Simulation summary

formula  symmetry  functional  result
Zr3CuS  Cmcm  r²SCAN  unscreened plasma energy of free electrons 2.73 eV; least unscreened plasma energy over polarisations 2.16 eV; lowest plasmon 17.64 eV; plasmonic quality −ε1/ε2 at 633 nm 0.03; sunlight absorbed by an opaque piece 45 %; daylight through a 10 nm film 27 %
tetragonal intermetallic IrCu4Zn5  P4/mmm, No. 123  r²SCAN  unscreened plasma energy of free electrons 6.98 eV; least unscreened plasma energy over polarisations 5.45 eV; lowest plasmon 13.90 eV; plasmonic quality −ε1/ε2 at 633 nm 1.3; sunlight absorbed by an opaque piece 26 %; daylight through a 10 nm film 37 %
cubic intermetallic VMnRu2  Fm-3m, No. 225  r²SCAN  unscreened plasma energy of free electrons 4.51 eV; lowest plasmon 10.13 eV; sunlight absorbed by an opaque piece 37 %; daylight through a 10 nm film 9 %; mean interband ε2 from 800 to 2500 nm 42
tetragonal calcium copper gallium germanide Ca2CuGa3Ge4  P-4m2, No. 115  r²SCAN  unscreened plasma energy of free electrons 5.53 eV; least unscreened plasma energy over polarisations 1.77 eV; lowest plasmon 14.19 eV; sunlight absorbed by an opaque piece 38 %; daylight through a 10 nm film 17 %; width of hyperbolic range 0.62 eV
cubic intermetallic ScHfPtCu  F-43m, No. 216  r²SCAN  unscreened plasma energy of free electrons 3.90 eV; lowest plasmon 12.92 eV; plasmonic quality −ε1/ε2 at 633 nm 0.58; sunlight absorbed by an opaque piece 42 %; daylight through a 10 nm film 55 %; mean interband ε2 from 800 to 2500 nm 38
orthorhombic intermetallic ZrTa5Mo6  Immm, No. 71  r²SCAN  unscreened plasma energy of free electrons 7.09 eV; least unscreened plasma energy over polarisations 6.50 eV; lowest plasmon 11.11 eV; plasmonic quality −ε1/ε2 at 633 nm 0.17; sunlight absorbed by an opaque piece 33 %; daylight through a 10 nm film 27 %
tetragonal intermetallic VRhAl5  P4/mmm, No. 123  r²SCAN  unscreened plasma energy of free electrons 4.70 eV; least unscreened plasma energy over polarisations 4.35 eV; lowest plasmon 17.34 eV; sunlight absorbed by an opaque piece 46 %; daylight through a 10 nm film 25 %; width of hyperbolic range 0.00 eV
orthorhombic barium gold arsenide Ba6Au5As  Immm, No. 71  r²SCAN  unscreened plasma energy of free electrons 2.71 eV; least unscreened plasma energy over polarisations 2.50 eV; lowest plasmon 9.31 eV; plasmonic quality −ε1/ε2 at 633 nm 0.23; sunlight absorbed by an opaque piece 53 %; daylight through a 10 nm film 48 %
tetragonal intermetallic Ta4Nb5W  P4/mmm, No. 123  r²SCAN  unscreened plasma energy of free electrons 7.87 eV; least unscreened plasma energy over polarisations 6.88 eV; lowest plasmon 14.00 eV; plasmonic quality −ε1/ε2 at 633 nm 0.07; sunlight absorbed by an opaque piece 32 %; daylight through a 10 nm film 27 %
MgNbIr2  P4/mmm  r²SCAN  unscreened plasma energy of free electrons 6.59 eV; least unscreened plasma energy over polarisations 6.09 eV; lowest plasmon 16.19 eV; plasmonic quality −ε1/ε2 at 633 nm 0.10; sunlight absorbed by an opaque piece 39 %; daylight through a 10 nm film 23 %
monoclinic intermetallic SrRhZn11  C2/m, No. 12  r²SCAN  unscreened plasma energy of free electrons 4.84 eV; least unscreened plasma energy over polarisations 3.65 eV; lowest plasmon 12.16 eV; plasmonic quality −ε1/ε2 at 633 nm 0.57; sunlight absorbed by an opaque piece 29 %; daylight through a 10 nm film 21 %
SrCaZnSi3  Fmmm  r²SCAN  unscreened plasma energy of free electrons 3.42 eV; least unscreened plasma energy over polarisations 2.26 eV; lowest plasmon 13.39 eV; sunlight absorbed by an opaque piece 58 %; daylight through a 10 nm film 50 %; width of hyperbolic range 0.00 eV
tetragonal intermetallic Pd15AgBi4  P4/mmm, No. 123  r²SCAN  unscreened plasma energy of free electrons 2.37 eV; least unscreened plasma energy over polarisations 1.80 eV; plasmonic quality −ε1/ε2 at 633 nm 0.24; sunlight absorbed by an opaque piece 36 %; daylight through a 10 nm film 15 %; width of hyperbolic range 0.00 eV
orthorhombic intermetallic Y2CuZn3  Pmm2, No. 25  r²SCAN  unscreened plasma energy of free electrons 4.93 eV; least unscreened plasma energy over polarisations 4.49 eV; lowest plasmon 12.91 eV; plasmonic quality −ε1/ε2 at 633 nm 1.0; sunlight absorbed by an opaque piece 32 %; daylight through a 10 nm film 46 %
monoclinic intermetallic Ca2Ag2Au3  C2/m, No. 12  r²SCAN  unscreened plasma energy of free electrons 5.05 eV; least unscreened plasma energy over polarisations 4.13 eV; lowest plasmon 7.72 eV; plasmonic quality −ε1/ε2 at 633 nm 1.1; sunlight absorbed by an opaque piece 31 %; daylight through a 10 nm film 40 %
trigonal intermetallic Ba3Mg2Ag4Zn2  P-3m1, No. 164  r²SCAN  unscreened plasma energy of free electrons 3.82 eV; least unscreened plasma energy over polarisations 3.04 eV; lowest plasmon 7.75 eV; plasmonic quality −ε1/ε2 at 633 nm 0.98; sunlight absorbed by an opaque piece 30 %; daylight through a 10 nm film 37 %
monoclinic yttrium tantalum carbide Y2TaC2  C2/c, No. 15  r²SCAN  unscreened plasma energy of free electrons 2.45 eV; least unscreened plasma energy over polarisations 2.21 eV; lowest plasmon 15.52 eV; sunlight absorbed by an opaque piece 57 %; daylight through a 10 nm film 46 %; width of hyperbolic range 0.00 eV
orthorhombic zirconium gallium germanide Zr4Ga3Ge  Pmm2, No. 25  r²SCAN  unscreened plasma energy of free electrons 3.90 eV; least unscreened plasma energy over polarisations 2.84 eV; lowest plasmon 16.25 eV; sunlight absorbed by an opaque piece 50 %; daylight through a 10 nm film 28 %; width of hyperbolic range 0.00 eV
cubic intermetallic ZrNbMoIr  F-43m, No. 216  r²SCAN  unscreened plasma energy of free electrons 3.54 eV; lowest plasmon 14.21 eV; sunlight absorbed by an opaque piece 39 %; daylight through a 10 nm film 10 %; mean interband ε2 from 800 to 2500 nm 42
Ca2Cu4GaSi3  P-4m2  r²SCAN  unscreened plasma energy of free electrons 6.04 eV; least unscreened plasma energy over polarisations 5.81 eV; lowest plasmon 14.74 eV; plasmonic quality −ε1/ε2 at 633 nm 0.42; sunlight absorbed by an opaque piece 35 %; daylight through a 10 nm film 37 %
Ca3AgAl3Sn2  P-62m  r²SCAN  unscreened plasma energy of free electrons 2.92 eV; least unscreened plasma energy over polarisations 2.85 eV; lowest plasmon 13.10 eV; plasmonic quality −ε1/ε2 at 633 nm 0.05; sunlight absorbed by an opaque piece 42 %; daylight through a 10 nm film 20 %
hexagonal nickel zirconium antimonide Ni2ZrSb  P63/mmc, No. 194  r²SCAN  unscreened plasma energy of free electrons 3.15 eV; least unscreened plasma energy over polarisations 1.86 eV; sunlight absorbed by an opaque piece 50 %; daylight through a 10 nm film 26 %; mean interband ε2 from 800 to 2500 nm 21
Pd2CuAg5  Pbam  r²SCAN  unscreened plasma energy of free electrons 7.01 eV; least unscreened plasma energy over polarisations 6.87 eV; plasmonic quality −ε1/ε2 at 633 nm 0.82; sunlight absorbed by an opaque piece 31 %; daylight through a 10 nm film 38 %; width of hyperbolic range 0.00 eV
NiIr3  I4/mmm  r²SCAN  unscreened plasma energy of free electrons 5.64 eV; least unscreened plasma energy over polarisations 4.46 eV; plasmonic quality −ε1/ε2 at 633 nm 0.59; sunlight absorbed by an opaque piece 23 %; daylight through a 10 nm film 10 %; width of hyperbolic range 0.00 eV
Zr5Ge3B  P63/mcm  r²SCAN  unscreened plasma energy of free electrons 2.81 eV; least unscreened plasma energy over polarisations 2.03 eV; lowest plasmon 17.87 eV; sunlight absorbed by an opaque piece 49 %; daylight through a 10 nm film 21 %; width of hyperbolic range 0.00 eV
orthorhombic iridium palladium germanide IrPdGe2  Pmc21, No. 26  r²SCAN  unscreened plasma energy of free electrons 3.67 eV; least unscreened plasma energy over polarisations 2.58 eV; lowest plasmon 19.31 eV; sunlight absorbed by an opaque piece 48 %; daylight through a 10 nm film 22 %; width of hyperbolic range 0.00 eV
tetragonal intermetallic Sc4Cu3Ga16  P4/mmm, No. 123  r²SCAN  unscreened plasma energy of free electrons 4.18 eV; least unscreened plasma energy over polarisations 3.45 eV; lowest plasmon 14.47 eV; plasmonic quality −ε1/ε2 at 633 nm 0.22; sunlight absorbed by an opaque piece 31 %; daylight through a 10 nm film 13 %
monoclinic intermetallic Mg3PdBi  P21/m, No. 11  r²SCAN  unscreened plasma energy of free electrons 3.84 eV; least unscreened plasma energy over polarisations 2.84 eV; lowest plasmon 12.55 eV; sunlight absorbed by an opaque piece 44 %; daylight through a 10 nm film 20 %; width of hyperbolic range 0.00 eV
monoclinic Y6Sb3As2Te  C2/m, No. 12  r2SCAN+rVV10  unscreened plasma energy of free electrons 3.09 eV; least unscreened plasma energy over polarisations 2.92 eV; lowest plasmon 0.83 eV; width of clear window above plasmon 0.19 eV; sunlight absorbed by an opaque piece 63 %; daylight through a 10 nm film 38 %
cubic intermetallic Sc2NiIr  Fm-3m, No. 225  r²SCAN  unscreened plasma energy of free electrons 5.60 eV; lowest plasmon 13.02 eV; plasmonic quality −ε1/ε2 at 633 nm 0.41; sunlight absorbed by an opaque piece 42 %; daylight through a 10 nm film 50 %; mean interband ε2 from 800 to 2500 nm 31
orthorhombic intermetallic Y3Pd3Cu  Imm2, No. 44  r²SCAN  unscreened plasma energy of free electrons 3.58 eV; least unscreened plasma energy over polarisations 3.19 eV; lowest plasmon 11.13 eV; plasmonic quality −ε1/ε2 at 633 nm 0.19; sunlight absorbed by an opaque piece 41 %; daylight through a 10 nm film 33 %
orthorhombic intermetallic YMg4Ni  Pmma, No. 51  r²SCAN  unscreened plasma energy of free electrons 3.81 eV; least unscreened plasma energy over polarisations 2.58 eV; lowest plasmon 11.40 eV; plasmonic quality −ε1/ε2 at 633 nm 0.53; sunlight absorbed by an opaque piece 32 %; daylight through a 10 nm film 24 %